Calculated properties

Compound	Symmetry	Theory	Result
strontium nitrate	Fdd2, orthorhombic	DFT (r2SCAN)	Kurtz–Perry effective second-harmonic generation coefficient dKP 0.54 pm/V; maximum second-order NLO coefficient d for co-polarized fundamental and SH waves 0.76 pm/V; Miller δ 0.174 pm/V
Sc3Ir2Pd	P4/mmm	DFT (r2SCAN)	K0 155 GPa
CoIrSn2Ta2	Pm, monoclinic	r²SCAN+SOC	valence-band spin splitting Δv 8 meV; linear spin-splitting coefficient for holes 0.06 eV Å; conduction-band spin splitting 14 meV; linear spin-splitting coefficient of the conduction band 0.23 eV Å
Au2InPdSn2	R3m, rhombohedral	DFT (PBEsol)	frequency of the lowest Γ-point optical mode (negative values denote imaginary frequencies) 18.79 cm⁻¹